{"compound": "Sc6NiP2", "space_group": "P-62m, no. 189", "method": "r²SCAN", "unit-cell volume [Å³]": 169.9, "number of formula units Z": 1}
{"compound": "antifluorite Mg2Si", "method": "PBE", "unit-cell volume [Å³]": 257.9, "number of formula units Z": 4, "volume per atom [Å³]": 21.49}
{"compound": "Pb6PoSe5", "space_group": "C2/m", "method": "r2SCAN+rVV10", "unit cell volume (Z = 2) [Å³]": 723.6}
{"compound": "TaGeSi", "space_group": "P3212", "method": "PBEsol", "unit-cell volume [Å³]": 135.5, "number of formula units Z": 3}
{"compound": "monoclinic double perovskite Sr2CaMoO6", "method": "r²SCAN", "unit cell volume [Å³]": 276.0, "number of atoms in the cell": 20}
{"compound": "Co2Si3", "space_group": "P-3m1, no. 164", "method": "revTPSS", "conventional cell volume (5 atoms) [Å³]": 57.74}
{"compound": "LaScMoO6", "space_group": "P312, no. 149", "method": "r²SCAN", "volume of the conventional unit cell [Å³]": 124.4, "number of atoms in the cell": 9}
{"compound": "CsCl-type MnHg", "space_group": "Pm-3m", "method": "PET-OMat-S (machine-learned potential)", "unit cell volume (Z = 1) [Å³]": 36.97}
{"compound": "SeO2", "space_group": "P21, no. 4", "method": "PBEsol+D3", "remark": "doubtful: it relaxed to a cell whose proportions differ from the given one's by over 8%", "cell volume V [Å³]": 86.89, "number of atoms in the cell": 6}
{"compound": "LaAgAu2", "space_group": "I4/mmm, no. 139", "method": "PBEsol", "volume of the unit cell (8 atoms) [Å³]": 173.1, "volume per atom [Å³]": 21.64}
{"compound": "HgBe3O4", "space_group": "I-4m2, no. 119", "method": "r2SCAN+rVV10", "unit cell volume [Å³]": 146.6, "number of formula units Z": 2, "volume per atom [Å³]": 9.160}
{"compound": "HYO2", "space_group": "Pmn21, no. 31", "method": "MACE-MPA-0 (machine-learned potential)", "volume of the unit cell [Å³]": 94.80, "number of atoms in the cell": 8}
{"compound": "cubic GeTe", "method": "PBEsol", "conventional cell volume (8 atoms) [Å³]": 206.2}
{"compound": "ZnCoAl4O8", "space_group": "F-43m, no. 216", "method": "r2SCAN+rVV10", "volume of the conventional unit cell (56 atoms) [Å³]": 525.5}
{"compound": "W2FeB2", "space_group": "P4/mbm, no. 127", "method": "r²SCAN", "unit cell volume [Å³]": 105.2, "number of atoms in the cell": 10, "volume per atom [Å³]": 10.52}
{"compound": "BaPbZr2O6", "space_group": "Pmm2, no. 25", "method": "LDA", "volume of the conventional unit cell [Å³]": 142.7, "number of formula units Z": 1}